Calculated properties

CuMnTe₃Y [Cmcm], 2D sheet, 1 layer by rVV10 -> cleaving energy 0.36 J m⁻²
AlPtZn₂ [Pmmn] by r²SCAN -> number of 5d electrons per platinum atom in filled states 9.2, barycentre of the filled part of the Pt 5d band referenced to the Fermi energy -4.22 eV, number of 3d electrons per zinc atom in filled states 10, barycentre of the filled part of the Zn 3d band referenced to the Fermi energy -8.08 eV, number of 3p electrons per aluminum atom in filled states 2.9, barycentre of the filled part of the Al 3p band referenced to the Fermi energy -4.66 eV
Im3̄m Fe (110) with a P4/nmm ZrS (001) overlayer by r2SCAN+rVV10 -> work of separation (WoS) 2.29 J m⁻², shortest nearest-neighbor distance across the interface 2.25 Å, contact potential -1.56 eV
Er₂O₂S [P3̄m1], n-type conduction by r2SCAN + spin-orbit coupling -> S (300 K, doping 1e+18 cm⁻³) -499 μV/K, S (300 K, doping 1e+19 cm⁻³) -303 μV/K, S (300 K, doping 1e+20 cm⁻³) -128 μV/K, S (300 K, doping 1e+21 cm⁻³) -40 μV/K
AlAuS₂ [R3̄m], (112̄0) surface, 12.3 Å film by WC -> surface electron affinity 4.19 eV
CsF₆NaTh [P3̄] by HSE06 -> theoretical minimum direct band gap 9.03 eV, theoretical band gap including spin-orbit coupling 8.82 eV, theoretical smallest direct gap including spin–orbit coupling (SOC) 8.88 eV
CoCu₂Sc₈ [C2/m] by r²SCAN -> magnetisation μ0M 0.042 T, Fermi-level spin polarization 56 %
wurtzite AlN [P63mc], Ca on Al's site next to Zn on Al's site by HSE06 -> E_bind (> 0 is attractive) for Fermi energy at the valence band edge 0.23 eV, E_bind (> 0 is attractive) for Fermi energy at mid-gap -0.54 eV, E_bind (> 0 is attractive) for Fermi energy at the conduction band edge -0.54 eV, E_bind (> 0 is attractive) for neutral pair from neutral constituents 0.41 eV
Zn0.125Mg0.875S0.875Te0.125/In0.4375Al0.5625As0.1875P0.8125 on Ge(110) by HSE06 + spin-orbit coupling -> hole barrier from Zn₀.₁₂₅Mg₀.₈₇₅S₀.₈₇₅Te₀.₁₂₅ into In₀.₄₃₇₅Al₀.₅₆₂₅As₀.₁₈₇₅P₀.₈₁₂₅ -1.015 eV, theoretical bandgap of Zn₀.₁₂₅Mg₀.₈₇₅S₀.₈₇₅Te₀.₁₂₅ 3.305 eV, theoretical bandgap of In₀.₄₃₇₅Al₀.₅₆₂₅As₀.₁₈₇₅P₀.₈₁₂₅ 2.050 eV
PbPo₃Sn₂ [Immm], 119Sn Mössbauer resonance by r2SCAN+rVV10 -> chemical isomer shift of tin relative to SnO₂ or CaSnO₃ 3.41 mm/s
FrBiO2 [C2/c] by r2SCAN+rVV10 shifted to the HSE06 gap -> b-axis refractive index at 589 nm 1.99, refractive index n for 589 nm light polarised nearly normal to the b–c plane 2.03, n at 589 nm along the indicatrix axis 5° from the crystallographic c axis 2.16
Hg2Cd [I4/mmm], compare: elements by LDA -> band gap calculated within the local density approximation 0.00 eV